{"compound": "TaVMo2", "space_group": "C2/m", "method": "PBEsol+DMFT", "Sommerfeld coefficient [mJ/(mol K²)]": 9.148}
{"compound": "Ni5Ge", "space_group": "C2/m", "method": "PBEsol+DMFT", "Sommerfeld coefficient [mJ/(mol K²)]": 32.814}
{"compound": "Ta2Co7", "space_group": "C2/m", "method": "PBEsol+DMFT", "Sommerfeld coefficient [mJ/(mol K²)]": 64.728}
{"compound": "V3Nb3Ge2Si", "space_group": "P-62m", "system": "at a pressure of 10 GPa", "method": "PBEsol+DMFT", "Sommerfeld coefficient [mJ/(mol K²)]": 42.606}
{"compound": "L12 ZrRh3", "space_group": "Pm-3m", "method": "PBEsol+DMFT", "Sommerfeld coefficient [mJ/(mol K²)]": 8.948}
{"compound": "HfTi3S3Se5", "space_group": "Pm", "method": "PBEsol+DMFT", "Sommerfeld coefficient [mJ/(mol K²)]": 2.08}
{"compound": "YCo2P2", "space_group": "Fmmm", "method": "PBEsol+DMFT", "Sommerfeld coefficient [mJ/(mol K²)]": 29.345}
{"compound": "Fe4Al3", "space_group": "I4/mmm", "system": "+3% uniaxial strain parallel to [001]", "method": "PBEsol+DMFT", "Sommerfeld coefficient [mJ/(mol K²)]": 192.36}
{"compound": "Nb2Co3Si Laves phase", "method": "PBEsol+DMFT", "Sommerfeld coefficient [mJ/(mol K²)]": 19.422}
{"compound": "BaRhGeSi2", "space_group": "I4mm", "method": "PBEsol+DMFT", "Sommerfeld coefficient [mJ/(mol K²)]": 4.880}
{"compound": "HfTaMn2", "space_group": "P4/mmm", "system": "(110)-oriented surface, film 8.7 angstroms in thickness", "method": "PBEsol+DMFT", "Sommerfeld coefficient [mJ/(mol K²)]": 23.432}
{"compound": "TiVAl2", "space_group": "P4/mmm", "method": "PBEsol+DMFT", "Sommerfeld coefficient [mJ/(mol K²)]": 9.320}
{"compound": "IrRh", "space_group": "Pmmn", "method": "PBEsol+DMFT", "Sommerfeld coefficient [mJ/(mol K²)]": 5.442}
{"compound": "V6IrCo", "space_group": "I4/mmm", "method": "PBEsol+DMFT", "Sommerfeld coefficient [mJ/(mol K²)]": 31.344}
{"compound": "Ni2AuAgSb4", "space_group": "P2/m", "method": "PBEsol+DMFT", "Sommerfeld coefficient [mJ/(mol K²)]": 7.576}
{"compound": "1T-Nb2CS2", "space_group": "P-3m1", "system": "[1-100]–[0001] shear strain: +1.5%", "method": "PBEsol+DMFT", "Sommerfeld coefficient [mJ/(mol K²)]": 3.460}
{"compound": "Ni5In", "space_group": "P-62m", "system": "on the lattice of Cu5In", "method": "PBEsol+DMFT", "Sommerfeld coefficient [mJ/(mol K²)]": 75.06}
{"compound": "ZrTiN2", "space_group": "C2/m", "method": "PBEsol+DMFT", "Sommerfeld coefficient [mJ/(mol K²)]": 4.808}
{"compound": "Co3Al", "space_group": "Fm-3m", "method": "PBEsol+DMFT", "Sommerfeld coefficient [mJ/(mol K²)]": 102.36}
{"compound": "BaVS3", "space_group": "Cmc21", "system": "(010) surface, 17.1 Å film", "method": "PBEsol+DMFT", "Sommerfeld coefficient [mJ/(mol K²)]": 24.500}
{"compound": "W2Mo2Co", "space_group": "Cm", "system": "(010)-oriented surface, film 4.7 angstroms in thickness", "method": "PBEsol+DMFT", "Sommerfeld coefficient [mJ/(mol K²)]": 28.100}
{"compound": "Mo3B4", "space_group": "Immm", "method": "PBEsol+DMFT", "Sommerfeld coefficient [mJ/(mol K²)]": 8.407}
{"compound": "Ti2Mn2Rh2AlGe", "space_group": "P-4m2", "method": "PBEsol+DMFT", "Sommerfeld coefficient [mJ/(mol K²)]": 37.688}
{"compound": "V2TaIr", "space_group": "P42/mmc", "method": "PBEsol+DMFT", "Sommerfeld coefficient [mJ/(mol K²)]": 8.492}
{"compound": "Ni3Cu2Pt", "space_group": "C2/m", "method": "PBEsol+DMFT", "Sommerfeld coefficient [mJ/(mol K²)]": 57.714}
{"compound": "V3WB8", "space_group": "P6/mmm", "method": "PBEsol+DMFT", "Sommerfeld coefficient [mJ/(mol K²)]": 14.57}
{"compound": "Sc4MoIr3", "space_group": "I4/mmm", "method": "PBEsol+DMFT", "Sommerfeld coefficient [mJ/(mol K²)]": 25.144}
{"compound": "FeNiGa2", "space_group": "P4/mmm", "method": "PBEsol+DMFT", "Sommerfeld coefficient [mJ/(mol K²)]": 7.720}
{"compound": "Co3Ir", "space_group": "P-6m2", "method": "PBEsol+DMFT", "Sommerfeld coefficient [mJ/(mol K²)]": 60.76}
{"compound": "PdNiSi", "space_group": "P4/nmm", "method": "PBEsol+DMFT", "Sommerfeld coefficient [mJ/(mol K²)]": 1.023}
{"compound": "NbWGe2Si2", "space_group": "C2/m", "method": "PBEsol+DMFT", "Sommerfeld coefficient [mJ/(mol K²)]": 4.248}
{"compound": "Rh7Co2", "space_group": "P-31m", "method": "PBEsol+DMFT", "remark": "not the ground state", "Sommerfeld coefficient [mJ/(mol K²)]": 56.457}